Cs<sub>2</sub>CeAc<sub>2</sub>S<sub>6</sub> in C2/m was studied in r²SCAN+rVV10, where its unit cell volume equals 787.4 Å³ and its number of formula units Z equals 2.

Ti<sub>4</sub>RhPd in P4/mmm was studied in PET-OMat-S (machine-learned potential), where its unit cell volume (6 atoms) equals 94.80 Å³.

Within DFT-r2SCAN, Th<sub>7</sub>Zr<sub>3</sub>O<sub>20</sub> in P-1 is found to have a unit cell volume (Z = 2) of 840.0 Å³.

Within r²SCAN+D3(BJ), C<sub>18</sub>H<sub>10</sub>Cl<sub>2</sub>O<sub>2</sub>S<sub>2</sub> in P-1 is found to have a unit cell volume of 373.6 Å³ and a number of atoms in the cell of 34.

Within DFT-r2SCAN, Mg<sub>2</sub>MoO<sub>5</sub> in P-1 is found to have a unit cell volume of 171.0 Å³ and a number of atoms in the cell of 16.

Within HSE06+D3, MgCdAt<sub>4</sub> in I4<sub>1</sub>/a is found to have a unit cell volume (24 atoms) of 1080 Å³ and a volume per atom of 45.02 Å³.

lead diselenide (PbSe<sub>2</sub>) in Pa-3 was studied in SevenNet-l3i5 (machine-learned potential), where its unit cell volume (12 atoms) equals 383.6 Å³.

Within DFT-r2SCAN, YNi<sub>3</sub>Cu<sub>9</sub> in C2/m is found to have a unit cell volume of 326.8 Å³ and a number of atoms in the cell of 26.

Within DFT-HSE06, 2H-tungsten(IV) selenide is found to have a unit cell volume (Z = 2) of 137.8 Å³.

β-K2CO3 in C2/c was studied in DFT-r2SCAN, where its unit cell volume equals 372.2 Å³ and its number of atoms in the cell equals 24.

Zn<sub>4</sub>SnGe<sub>4</sub>As<sub>6</sub>Te in F-43m was studied in DFT-r2SCAN, where its unit cell volume equals 1539 Å³ and its number of formula units Z equals 4.

Within DFT-r2SCAN, CaNi<sub>2</sub>LiZn<sub>2</sub> in P-3m1 is found to have a unit cell volume of 97.58 Å³ and a number of atoms in the cell of 6.

HfPdSb in F-43m was studied in DFT-PBE, where its unit cell volume equals 261.7 Å³ and its number of atoms in the cell equals 12.

Mn<sub>4</sub>CoIr in P4/mmm was studied in DFT-r2SCAN, where its unit cell volume equals 79.86 Å³ and its number of formula units Z equals 1.

Within DFT-PBEsol, Ti<sub>2</sub>CN in P4/mmm is found to have a unit cell volume (Z = 1) of 38.29 Å³.

CGe<sub>2</sub>Si<sub>5</sub> in R3m was studied in GFN1-xTB (tight binding), where its unit cell volume (hexagonal axes, 24 atoms) equals 473.2 Å³.

Within MACE-MPA-0 (machine-learned potential), Ba<sub>2</sub>CdTeO<sub>6</sub> in Fm-3m is found to have a unit cell volume (Z = 4) of 619.4 Å³.

Within HSE06+D3(BJ), TiTe<sub>2</sub>S in P2<sub>1</sub>/m is found to have a unit cell volume of 171.1 Å³, a number of formula units Z of 2 and a volume per atom of 21.39 Å³.

SrPbSe<sub>2</sub> in P4/mmm was studied in PET-OMAD-S (machine-learned potential), where its unit cell volume (Z = 1) equals 116.5 Å³.

O3-sodium titanium disulfide was studied in DFT-r2SCAN, where its unit cell volume (hexagonal axes) equals 215.8 Å³ and its number of atoms in the cell equals 12.

NbV<sub>3</sub>Mo<sub>2</sub>Al<sub>2</sub> in C2 was studied in DFT-PBEsol, where its unit cell volume equals 231.4 Å³ and its number of formula units Z equals 2.

Within rev-vdW-DF2, WMoS<sub>2</sub>Se<sub>2</sub> in P-6m2 is found to have a unit cell volume of 116.9 Å³ and a number of formula units Z of 1.

Within DFT-PBE, InAl<sub>3</sub> in P6<sub>3</sub>/mmc is found to have a unit cell volume of 156.3 Å³ and a number of formula units Z of 2.

Within DFT-r2SCAN, Y3In2N5 in R-3m is found to have a unit cell volume (hexagonal axes) of 413.8 Å³, a number of atoms in the cell of 30 and a volume per atom of 13.79 Å³.